First-principles data

We ran PET-OMAD-S+D3(BJ) (machine-learned potential) on monoclinic HfZrS4 in P2/m, #10 and found that its unit cell volume (6 atoms) is 122.1 Å³.

We ran EAM (force field) on rhombohedral AuCu6 in R-3m, #166 and found that its unit cell volume (hexagonal axes, 21 atoms) is 269.5 Å³.

When triclinic Ga4SeS5 in P1, #1 is calculated with r²SCAN+rVV10, the unit cell volume is 219.6 Å³ and the number of atoms in the cell is 10.

We ran PBEsol on orthorhombic CaLuGaSi in Amm2, #38 and found that its unit cell volume is 176.4 Å³ and its number of atoms in the cell is 8.

We ran PBE on orthorhombic CoSbAs in Fdd2, #43 and found that its unit cell volume is 861.1 Å³ and its number of formula units Z is 16.

We ran PET-OMat-S (machine-learned potential) on spinel CuGa2O4 and found that its unit cell volume is 602.3 Å³, its number of formula units Z is 8 and its volume per atom is 10.76 Å³.

We ran r2SCAN on Ga3AlO6 in Cm and found that its unit cell volume is 203.4 Å³ and its number of formula units Z is 2.

When SnGeMnTe4 in Cm is calculated with r2SCAN, the unit cell volume is 413.4 Å³, the number of atoms in the cell is 14 and the volume per atom is 29.53 Å³.